Simulation summary

| Compound | Space group | Functional | Result |
|---|---|---|---|
| NaCl-type manganese telluride | - | r2SCAN+rVV10 | mean on site force constant (Mn) 48 N/m; mean on site force constant (Te) 75 N/m |
| Al2Mg2Se5 | No. 164 | r2SCAN+rVV10 | mean on site force constant (Mg) 76 N/m; mean on site force constant (Al) 165 N/m; mean on site force constant (Se) 121 N/m |
| PdZnTeO6 | No. 163 | DFT-r2SCAN | mean on site force constant (Zn) 84 N/m; mean on site force constant (Pd) 665 N/m; mean on site force constant (Te) 676 N/m; mean on site force constant (O) 244 N/m |
| Cr2Ag2SbS6 | No. 12 | DFT-r2SCAN | mean on site force constant (Ag) 82 N/m; mean on site force constant (Cr) 199 N/m; mean on site force constant (Sb) 160 N/m; mean on site force constant (S) 140 N/m |
| SnGe2O6 | No. 15 | DFT-r2SCAN | mean on site force constant (Sn) 419 N/m; mean on site force constant (Ge) 595 N/m; mean on site force constant (O) 291 N/m |
| Cr5GaSe8 | No. 216 | DFT-r2SCAN | mean on site force constant (Ga) 122 N/m; mean on site force constant (Cr) 148 N/m; mean on site force constant (Se) 128 N/m |
| Sn3GeS4 | No. 6 | r2SCAN+rVV10 | mean on site force constant (Sn) 86 N/m; mean on site force constant (Ge) 88 N/m; mean on site force constant (S) 90 N/m |
| RbLi6(BO3)2F | Pnma | DFT-r2SCAN | mean on site force constant (Rb) 32 N/m; mean on site force constant (Li) 89 N/m; mean on site force constant (B) 628 N/m; mean on site force constant (O) 311 N/m; mean on site force constant (F) 74 N/m |
| BeBr2 (beryllium bromide) | No. 72 | r2SCAN+rVV10 | mean on site force constant (Be) 120 N/m; mean on site force constant (Br) 92 N/m |
| PdZnCuO4 | No. 74 | DFT-r2SCAN | mean on site force constant (Cu) 221 N/m; mean on site force constant (Zn) 147 N/m; mean on site force constant (Pd) 600 N/m; mean on site force constant (O) 222 N/m |
| PtMgLa2O6 | No. 148 | DFT-r2SCAN | mean on site force constant (La) 171 N/m; mean on site force constant (Mg) 191 N/m; mean on site force constant (Pt) 710 N/m; mean on site force constant (O) 190 N/m |
| SnHgK2Se4 | No. 121 | r2SCAN+rVV10 | mean on site force constant (K) 30 N/m; mean on site force constant (Hg) 63 N/m; mean on site force constant (Sn) 195 N/m; mean on site force constant (Se) 90 N/m |